Calculations on monoclinic NaAs in No. 14 with r²SCAN yield an electronic permittivity by r2SCAN of 8.44.